r²SCAN gives tetragonal Zr-Pd-In compound ZrPd9In2 [P4/mmm, tetragonal] a reflectance (450 nm) of 60 %, a reflectance (550 nm) of 68 %, a reflectance (633 nm) of 59 % and a reflectance (650 nm) of 58 %.
r²SCAN gives CrB-type ThIr a density of 15.02 g/cm³, an energy above competing phases of -181 meV/atom, a cohesive energy of 7.62 eV/atom and a states at Fermi level of 0.59 per eV per atom.
r2SCAN+U gives orthorhombic VOF [Pmn21, orthorhombic] an other spins edge below the valence band top of 2.51 eV and an other spins edge above the conduction band bottom of 1.46 eV.
r2SCAN+rVV10 gives orthorhombic Tl4SI2 [Pbam, orthorhombic] a net magnetic moment of 0.00 μB/atom.